Calculated properties

Q: What does DFT-r2SCAN give for NiAs-type rhodium monotelluride?
A: The mean Rh Bader volume is 17.1 Å^3 and the mean Te Bader volume is 22.9 Å^3.

Q: What does DFT-r2SCAN give for Fe₁₇Re₁₂ (I4̄3m, cubic)?
A: The volume per atom is 13.7 Å^3/atom.

Q: What does DFT-r2SCAN give for the GaPd₂Ca₂ (001) surface (C2/c, monoclinic) (top layer Ga, then Ca)?
A: The E_vac − E_F is 3.42 eV.

Q: What does r2SCAN+U give for Cs2UI2Cl4 (I4/mmm)?
A: The absolute value of the nuclear quadrupole coupling constant of iodine is 180 MHz, the highest NQR transition frequency for I is 54.0 MHz, the EFG V_zz (Cl) is 2.13 ×10²¹ V/m², the quadrupole asymmetry parameter for chlorine is 0.41, the absolute value of the nuclear quadrupole coupling constant of chlorine is 4.20 MHz and the highest NQR transition frequency for Cl is 2.16 MHz.